Q: What does r²SCAN+U give for BaCoTeO6 (space group C2)?
A: The field gradient Vzz (Ba) is -15.9 ×10²¹ V/m², the field gradient's asymmetry (Ba) is 0.04, the quadrupole coupling size (Ba) is 90.5 MHz, the highest NQR line (Ba) is 45.2 MHz, the field gradient Vzz (Co) is -13.7 ×10²¹ V/m² and the field gradient's asymmetry (Co) is 0.49.

Task: estimate the HSE result for monoclinic O4 Ti1 Zr1 (space group C2/m) (uniaxially strained by +3% along [001]) (remark: doubtful: the result may have an error that comes from the set-up or the analysis).
Answer: onset of strong absorption (10 per μm) 5.013 eV

Q: What does GGA-PBEsol give for cubic Ca3 O1 Zn1 (space group Pm$\bar{3}$m)?
A: The lowest optical phonon at the zone centre (negative if imaginary) is 102.5 cm⁻¹.

Task: estimate the r²SCAN+rVV10 result for triclinic LiI·2H$_{2}$O (space group P$\bar{1}$).
Answer: volume 13 Å³/atom

Task: estimate the r²SCAN result for Hf2Co3Ga (space group P63/mmc).
Answer: mean Bader basin volume (Hf) 14.0 Å³, mean Bader basin volume (Co) 14.1 Å³ and mean Bader basin volume (Ga) 15.4 Å³

Q: What does r²SCAN give for La on Hf's site next to Si on Hf's site in HfO2 (space group Pca21) (remark: the host may rearrange around La_Hf–Si_Hf(+2); the host may rearrange around La_Hf(+1))?
A: The binding energy (positive if they attract) (La_Hf(+1) + Si_Hf(+1) → La_Hf–Si_Hf(+2)) is 0.54 eV.

Task: estimate the r²SCAN+U+rVV10 result for monoclinic Cs1 Fe1 I3 (space group C2/c).
Answer: magnetic moment 0.0 μB/atom

Q: What does r²SCAN give for cubic Ag1 Sc1 Si1 (space group F$\bar{4}$3m)?
A: The shear modulus is 42 GPa and the Young's modulus is 108 GPa.

Task: estimate the HSE result for an orthorhombic Ag2 Ba1 Te2(010) slab (space group Pnma) (4.6 Å thick film).
Answer: surface ionization energy 5.0 eV

Task: estimate the r²SCAN result for tetragonal Ca1 Ir2 Ti1 Zr1 (space group I$\bar{4}$m2).
Answer: permittivity at 633 nm (ε1) 4.7 and permittivity at 633 nm (ε2) 14

Q: What does r²SCAN give for non-crystalline Fe-Co-P (23 at.% Co and 23 at.% P, balance Fe) (remark: a learned potential made the glass)?
A: The density is 7.320 g/cm³, the mean coordination is 12.1, the mean bond length is 2.538 Å and the formation energy is -0.150 eV/atom.

Task: estimate the r²SCAN result for orthorhombic Al2 Nb1 Zr1 (space group Pnma).
Answer: mean Bader basin volume (Zr) 16.4 Å³, mean Bader basin volume (Nb) 20.2 Å³ and mean Bader basin volume (Al) 18.5 Å³

Q: What does r²SCAN+rVV10 shifted to the HSE06 gap give for monoclinic As4 Pa1 Sr2 Y1 (space group P2/m)?
A: The refractive index at 589 nm (at 33° from c) is 3.11, the refractive index at 589 nm (along b) is 3.96 and the refractive index at 589 nm (at 14° from a) is 3.96.

Task: estimate the WC result for orthorhombic Au1 La1 Si1 Zn2 (space group Imm2) (remark: doubtful: it includes the strain energy of another functional's geometry).
Answer: formation energy -0.5 eV/atom

Task: estimate the r²SCAN result for monoclinic Ag4 Au1 Pt1 (space group C2/m).
Answer: nearest neighbours (Ag–Ag) 2.82 Å and nearest neighbours (Pt–Au) 2.85 Å

Task: estimate the r²SCAN+rVV10 result for BC2N (space group P-6m2).
Answer: bulk modulus 158 GPa
In the lab, BC2N (cubic) shows a bulk modulus of 282 GPa (298 K, extrapolated to zero pressure, X-ray diffraction compression).